Simulation summary

crystal  symmetry  system  theory  defect formation energy at mid-gap [eV]
ordered Hg0.75Cd0.25S  I-42m  La-for-Hg substitution (LaHg), site 4d at 0 0.5 0.25, in the growth that favours it most  r2SCAN+rVV10 with HSE06 band edges  0.69